Calculations on LiO7P2Rh in P21, no. 4 with r²SCAN yield an electron effective mass of 1.70 m_0.

Calculations on Ge2LiNd in Pnma, no. 62 with r²SCAN yield an elastic modulus c44 of 54.5 GPa, an elastic modulus c55 of 39.8 GPa and an elastic modulus c66 of 62.8 GPa.

With r²SCAN+rVV10, we obtain for Y8RhGe3Te4 in R-3m an interband ε_2 at 3 eV of 11 and an interband ε_2 at 5 eV of 9.6.

Calculations on monolayer LaOI stacked on monolayer GaTe with r²SCAN+rVV10 yield an interlayer binding energy of 10.4 meV/Å^2, a separation between the two sheets of 3.91 Å and an interface dipole energy of -0.0523 eV.

Calculations on GeHg3O4 in P1, no. 1 with HSE06+D3(BJ) yield an electron effective mass of 0.52 m_0.

With r²SCAN+rVV10 with HSE06 band edges, we obtain for Sn vacancy in MgBeSn2As4 in I-4 (site 2d at 0 0.5 0.75, in the growth that favours it most) (remark: further charges may be stable) an E_form at the VBM (q = +2) of 1.97 eV, an E_form at the VBM (q = +1) of 2.09 eV, an E_form at the VBM (q = 0) of 1.73 eV, an E_form at the VBM (q = -1) of 3.23 eV, an E_form at the VBM (q = -2) of 4.77 eV and an E_form at the VBM (q = -3) of 5.99 eV.

With HSEsol, we obtain for a (11-20)-oriented surface of I2KTl in R-3m, no. 166 (9.8 Å film) a surface electron affinity (EA) of 2.07 eV.

Calculations on Hf2Ir5Pt in Pbam with r²SCAN yield an optical reflectivity R at 450 nm of 47 %, an optical reflectivity R at 550 nm of 47 %, an optical reflectivity R at 633 nm of 49 % and an optical reflectivity R at 650 nm of 50 %.

Calculations on Ca6Ge2O in P21/c, no. 14 with r²SCAN yield a B/G ratio of 1.18, a compressional wave velocity of 5.08 km s⁻¹, a transverse speed of sound of 3.20 km s⁻¹, an average sound velocity of 3.52 km s⁻¹, a Debye temperature of 358 K and a minimum lattice thermal conductivity of 0.75 W/mK.

Calculations on CuSn2 in Fm-3m with r²SCAN+SOC (remark: doubtful: it includes the strain energy of another functional's geometry) yield an E_form of 0.10 eV/atom.

Calculations on Co3MnO8 in R-3m, no. 166 (at 300 K) with r²SCAN+U+rVV10 yield a κ_L along a of 180 W/mK, a phonon thermal conductivity along b of 180 W/mK and a κ_L,c of 4.3 W/mK.

Calculations on Nb at the Hf position (Nb_{Hf}) in orthorhombic perovskite HfO3Sr in Pnma, no. 62 with HSE yield a zero-phonon transition energy for hole capture by the q = 0 defect of 4.18 eV, a reorganisation energy λ for hole capture by a centre of charge 0 of 1.03 eV, an average phonon energy for hole capture in charge state 0 of 84 meV, a HR factor S, lower limit (h⁺ capture, charge state 0) of 12.3, a classical barrier for nonradiative hole capture in charge state 0 of 2.39 eV and a PL band maximum ħω_max for radiative capture of a VBM hole in charge state 0 of 3.15 eV.